Within r2SCAN+rVV10, TiTe2 (P6_3mc, #186) is found to have an unscreened Drude plasma frequency ħω_p of 2.63 eV, an unscreened plasma energy (minimum over polarisation directions) of 0.82 eV, a lowest bulk plasmon energy of 5.99 eV, a total solar absorptance of an opaque surface of 56 %, a T_lum (film thickness 10 nm) of 45 % and a width of the energy range where the principal components of Re ε differ in sign of 0.14 eV.
BeRb2Br4 (P2_1/m, #11) was studied in r2SCAN+rVV10, where its electric field gradient (EFG) Vzz at beryllium nuclei equals 0.095 ×10²¹ V/m², its (Vxx − Vyy)/Vzz at the Be site equals 0.39, its Be NQCC (absolute value) equals 0.122 MHz and its highest-frequency Be NQR line equals 0.063 MHz.
SrBiO5As (P-1, #2) was studied in DFT-r2SCAN, where its hydrostatic pressure coefficient of the energy gap equals 16.9 meV/GPa, its theoretical derivative of the band gap with respect to ln V equals -0.66 eV, its theoretical volume deformation potential of the minimum direct band gap equals -0.66 eV and its inverse volume compressibility equals 38.7 GPa.
Within r2SCAN+rVV10 with HSE06 band edges, rhombohedral ZnGeO3 (0001)/chalcopyrite-type CuPN2 (100) is found to have an Ev(film) - Ev(substrate) of -2.49 eV and an Ec(film) - Ec(substrate) of -1.32 eV.
Within r2SCAN+U, SrZnNiP2O8 (P-1, #2) is found to have an electric field gradient (EFG) Vzz at strontium nuclei of -7.09 ×10²¹ V/m², a (Vxx − Vyy)/Vzz at the Sr site of 0.86, a Sr NQCC (absolute value) of 52.3 MHz, a highest-frequency Sr NQR line of 8.17 MHz, an electric field gradient (EFG) Vzz at zinc nuclei of -6.10 ×10²¹ V/m² and a (Vxx − Vyy)/Vzz at the Zn site of 0.44.
CsSb2 (C2/m, #12) was studied in DFT-HSE06, where its theoretical band gap equals 0.32 eV.
Within DFT-r2SCAN, ZnPt7Ge2 (I4/mmm, #139) is found to have a Ge NQCC (absolute value) of 3.37 MHz and a highest-frequency Ge NQR line of 0.562 MHz.
CaAuAs (P-6m2) was studied in DFT (LDA), where its average volume per atom equals 21.5 Å³ per atom.
Within DFT-r2SCAN, Pd6Sr2As (C2/m, #12) is found to have a K0 of 101 GPa.
Within r2SCAN+rVV10, the orthorhombic NiSi (001)/4H SiC (11-20) interface is found to have a shortest nearest-neighbor distance across the interface of 1.82 Å and an interfacial dipole energy of -0.42 eV.
Sc2CeI6 (C2/m, #12) was studied in r2SCAN+rVV10, where its energy above the convex hull equals 35 meV per atom, its cohesive energy equals 3.75 eV per atom, its ρ equals 5.13 g/cm^3 and its E_form (SOC) equals -1.345 eV per atom.
Sc4Y3CaTe8 (R-3m, #166) was studied in DFT-r2SCAN, where its red-green coordinate a* minus yellow-blue coordinate b* equals 49.
Cr4GaAgSe8 (F-43m, #216) (absolute temperature 300 K) was studied in DFT-r2SCAN, where its cubic-to-harmonic force ratio in percent at classical thermal displacements equals 17, its % of heat-carrying phonon scattering from 4ph processes equals 6 and its percentage contribution of tunneling to thermal conductivity equals 4.
Experiment gives KScO2 (R-3m) a density of 3.46 g/cm³ (α-NaFeO2 type, powder). Within DFT-r2SCAN, KScO2 (R-3m) is found to have an energy above the convex hull of 0.0 meV per atom, a cohesive energy of 5.66 eV per atom and a ρ of 3.53 g/cm^3.
Nb5Si3 (I4/mcm, #140) (absolute temperature 300 K) was studied in DFT-r2SCAN (remark: metallic, and in good metals electrons carry most of the heat; the lattice part leaves out scattering by electrons, so may be too high), where its carrier thermal conductivity at room temperature according to the Wiedemann–Franz law equals 29 W/mK, its intragrain lattice thermal conductivity along a for a grain size of 100 nm equals 7.1 W/mK, its lattice contribution to the thermal conductivity along b within one grain of size 100 nm equals 7.1 W/mK and its κL ∥ c (within one 100 nm grain) equals 8.2 W/mK.
Within DFT-HSE06, In2ZnSe4 (P-42m, #111) (biaxial ε∥ = -1%, (001) plane) is found to have a minimum optical phonon frequency ω_min at the Γ point (imaginary modes negative) of 57.32 cm^-1.